DFT results

According to r2SCAN+rVV10, the (20$\bar{1}$) surface of tungsten tetrachloride [C2/m, #12] has a surface formation energy of 0.14 J/m^2.
At the r2SCAN+rVV10 level, P41212 SiO2(101) on P-6m2 WN(0001) (remark: this method missed its lab check) shows an out-of-plane static permittivity of the film's bulk crystal of 4.01 and a bulk-crystal electronic permittivity of the film material in the film's out-of-plane direction of 2.25.